When Cmcm InBr(010) on Ibam Ba2ZnSb2(010) is calculated with r2SCAN+rVV10, the ideal work of separation is 0.51 J/m², the shortest distance across the interface is 3.05 Å and the interface dipole barrier is 0.80 eV. We ran r2SCAN+rVV10 on zirconium selenide (Zr₂Se) in P4/nmm (remark: the magnetic order is undecided) and found that its magnetic moment per atom is 0.13 μB per atom. When MgIrAgAl intermetallic in F4̄3m (lattice parameters set to MgIrRhAl values) is calculated with rev-vdW-DF2 (remark: without LO-TO splitting), the highest Γ-point phonon frequency is 353 cm^-1. We ran DFT-r2SCAN on Na2CN2 in C2/m (at 300 K) and found that its wavenumber below which modes carry 50% of the heat in a polycrystal with 100 nm grains is 130 cm^-1 and its wavenumber below which modes carry 90% of the heat in a polycrystal with 100 nm grains is 212 cm^-1. When RuAl₆ intermetallic in Cmcm is calculated with DFT-r2SCAN, the ρ is 4.02 g/cm³. We ran r2SCAN+U on strontium manganese gallium oxide (SrMnGa₂O₆) in P2₁/c and found that its ρ is 5.70 g/cm³ and its decomposition energy (negative if stable) is 75 meV atom⁻¹. We ran DFT-HSE06 on C13H11FeNO in P-1 and found that its computed energy band gap is 4.20 eV. We ran DFT-r2SCAN on vanadium manganese gallium carbide (V₄Mn₂Ga₃C₃) in C2/c and found that its V 3d partial density of states at the Fermi level per eV per V atom is 0.83, its Mn 3d partial density of states at the Fermi level per eV per Mn atom is 0.49, its Ga 4s partial density of states at the Fermi level per eV per Ga atom is 0.015, its Ga 4p partial density of states at the Fermi level per eV per Ga atom is 0.12 and its C 2p partial density of states at the Fermi level per eV per C atom is 0.049. When a neutral S vacancy in Sc4SiS2 in Cmcm is calculated with DFT-r2SCAN, the change in net spin moment caused by a single vacancy is 0.70 μB. We ran DFT-HSE06 on half-Heusler SnPtZr and found that its computed minimum vertical gap between the valence and conduction bands is 2.17 eV, its ρ is 10.47 g/cm³ and its decomposition energy (negative if stable) is -270 meV atom⁻¹. We ran r2SCAN+rVV10 on barium yttrium selenide (BaY₂Se₃) in P3̄m1 and found that its elastic stiffness constant C11 is 111 GPa, its elastic stiffness constant C12 is 34.3 GPa, its elastic stiffness constant C13 is 54.9 GPa, its elastic stiffness constant C33 is 104 GPa, its elastic stiffness constant C44 is 56.5 GPa and its elastic stiffness constant C14 is 25.3 GPa. When TaNb2Si2 in P4/mbm is calculated with DFT-r2SCAN, the volume-normalised absorption cross-section of a small spherical particle in water over 400–700 nm is 14 μm²/μm³ and the volume-normalised absorption cross-section of a small spherical particle in water over 700–1350 nm is 4.7 μm²/μm³.